Computed values

Q: What does r2SCAN meta-GGA give for Ca4ZnIn (space group C2/c)?
A: The resistivity times mean free path along worst axis is 86.1 ×10⁻¹⁶ Ω m².

Q: What does r2SCAN meta-GGA give for MgScSe2 (space group R-3m)?
A: The resistivity times mean free path along worst axis is 30.2 ×10⁻¹⁶ Ω m².